trigonal ZnMgCaAs₂ [P3m1, trigonal], temperature: 900, bands: hse06, carriers: electrons, doping: 19 | AMSET without the carriers' screening of phonons (r²SCAN's bands fitted to HSE06's, with spin-orbit coupling) | AMSET-calculated electron mobility μ_e at 900 K 32 cm² V⁻¹ s⁻¹ | AMSET-calculated n-type mobility at 900 K along the axis with the second-highest mobility 43 cm² V⁻¹ s⁻¹ | fraction of electron scattering due to polar phonons in the pure crystal at 900 K 90 % | polar optical phonon scattering rate of electrons in the pure crystal at 900 K 152.3 per ps | μ_e (n = 10¹⁹ cm⁻³, 900 K, AMSET) 29 cm² V⁻¹ s⁻¹ | electrical conductivity σ calculated with AMSET for 10¹⁹ cm⁻³ electron doping at 900 K 47 S/cm
RhMo₂Ta₃, (010) thin film, approx. thickness: 13 Å, orientation: {110} (parent cubic basis), substitution: Mn for outermost Mo | DFT-HSE06 | density of states N(E) averaged over approximately E_F ± 0.2 eV 0.566 states/eV per atom
Eu2O2(CN2) [P-3m1] | DFT-r2SCAN | Re(ε) at 633 nm 3.6 | imaginary part of the dielectric function at 633 nm 0.99
orthorhombic SiO₂ [Ama2, orthorhombic] | DFT-HSE06 | calculated electronic band gap 7.56 eV [expt.: SiO2 (amorphous): band gap 8.8 eV (photoconductivity threshold taken as the gap)]
monoclinic PaSBr₃ [C2/m, monoclinic] | r²SCAN+rVV10 shifted to the HSE06 gap | n (λ = 589 nm, E at 59° to c) 2.40 | refractive index for 589 nm light polarised parallel to the b-axis 2.46 | index of refraction at 589 nm along a principal axis tilted 16° from a 2.88
monoclinic Ti₃GeO₈ [P2, monoclinic], neutral O self-interstitial (Oᵢ), 24-atom supercell, referenced to the pure elements | DFT (LDA) (remark: doubtful: it includes the strain energy of another functional's geometry) | defect formation enthalpy ΔH_f 1.54 eV
tetragonal TaCrSr₂O₆ [I4/m, tetragonal] | r²SCAN+U | splitting between the top valence band and the next same-spin band 0.27 eV
FeCoPd6 [P4/mmm] | PET-OMat-S (machine-learned potential) | lowest zone-centre optic mode frequency (negative when imaginary) 93.61 cm^-1